{"compound": "AlAgNiZr", "space_group": "#164", "method": "DFT (PBEsol)", "volume of the unit cell [Å³]": 129.6, "number of formula units Z": 2}
{"compound": "ordered CdSe0.5Te0.5", "space_group": "#166", "method": "revPBE", "volume of the unit cell (hexagonal axes) [Å³]": 320.6, "number of atoms in the cell": 12}
{"compound": "Sc2SeTe", "space_group": "#166", "method": "AM05", "volume of the unit cell (hexagonal axes) [Å³]": 264.8, "number of formula units Z": 3}
{"compound": "Sr2In3Ga", "space_group": "Cm", "method": "r2SCAN meta-GGA", "volume of the unit cell [Å³]": 339.8, "number of atoms in the cell": 12}
{"compound": "ZnCuY2As2O2", "space_group": "#115", "method": "r2SCAN+rVV10", "volume of the unit cell [Å³]": 132.5, "number of atoms in the cell": 8}
{"compound": "Sn2Ga2In3", "space_group": "#12", "method": "DFT (PBEsol)", "volume of the unit cell (Z = 2) [Å³]": 332.3}
{"compound": "Sc3Zr3Ni2", "space_group": "Cm", "method": "r2SCAN meta-GGA", "volume of the unit cell (16 atoms) [Å³]": 323.0}
{"compound": "alpha-quartz-type gallium arsenate", "method": "r2SCAN meta-GGA", "volume of the unit cell [Å³]": 247.9, "number of atoms in the cell": 18}
{"compound": "BaZnOS", "space_group": "Cmcm", "method": "r2SCAN+rVV10", "volume of the unit cell (16 atoms) [Å³]": 307.4}
{"compound": "Ni2CoTi3GeSi2", "space_group": "#6", "method": "DFT (PBE)", "volume of the unit cell (Z = 1) [Å³]": 120.7}
{"compound": "Ti2ZrHfSr4O12", "space_group": "#25", "method": "r2SCAN meta-GGA", "volume of the unit cell [Å³]": 264.3, "number of formula units Z": 1}
{"compound": "Si4GeSn3", "space_group": "#3", "method": "r2SCAN meta-GGA", "volume of the unit cell [Å³]": 203.9, "number of formula units Z": 1, "volume per atom [Å³]": 25.49}
{"compound": "beta-GaSe", "space_group": "P63/mmc", "method": "PBE+D3(BJ)", "volume of the unit cell (8 atoms) [Å³]": 196.2, "volume per atom [Å³]": 24.53}
{"compound": "AgNaC2", "space_group": "#123", "method": "DFT (PBEsol)", "volume of the unit cell [Å³]": 72.71, "number of formula units Z": 1}
{"compound": "MgSn2Br6", "space_group": "P-31m", "method": "PET-OMat-S+D3(BJ) (machine-learned potential)", "volume of the unit cell (Z = 1) [Å³]": 279.7}
{"compound": "chalcopyrite-type NaPN2", "method": "r2SCAN meta-GGA", "volume of the unit cell (Z = 4) [Å³]": 171.7}
{"compound": "InZnTe", "space_group": "#6", "method": "r2SCAN+rVV10", "volume of the unit cell (Z = 26) [Å³]": 2167}
{"compound": "tantalum tetratelluride", "space_group": "#124", "method": "r2SCAN meta-GGA", "volume of the unit cell (10 atoms) [Å³]": 300.5}
{"compound": "Ni2ZrS4", "space_group": "P3m1", "method": "r2SCAN+rVV10", "volume of the unit cell (Z = 11) [Å³]": 1344}
{"compound": "In3Mg2Sc", "space_group": "#2", "method": "r2SCAN meta-GGA", "volume of the unit cell [Å³]": 273.2, "number of atoms in the cell": 12}
{"compound": "Sn5Au3Ba2", "space_group": "#15", "method": "r2SCAN meta-GGA", "volume of the unit cell [Å³]": 1095, "number of atoms in the cell": 40}
{"compound": "alpha-Ti", "space_group": "P63/mmc", "method": "AM05", "volume of the unit cell [Å³]": 33.50, "number of atoms in the cell": 2}
{"compound": "Cu2CoFe3P6O24", "space_group": "#146", "method": "r2SCAN+U", "volume of the unit cell (hexagonal axes, 108 atoms) [Å³]": 1274}
{"compound": "SnAuF3", "space_group": "#2", "method": "r2SCAN+rVV10", "volume of the unit cell [Å³]": 1201, "number of atoms in the cell": 80, "volume per atom [Å³]": 15.01}